First-principles data

## VSi2 on an AlP(001) substrate
r²SCAN results
areal energy density of the interface: 1.84 J/m²

## Er3Si5 on a Si(111) substrate, with segregated Li
r²SCAN results
areal energy density of the interface: 0.40 J/m²

## PtGe on a GaSb(001) substrate
r²SCAN results
areal energy density of the interface: 0.40 J/m²

## Rh on a Ge(110) substrate
r²SCAN results
areal energy density of the interface: -1.39 J/m²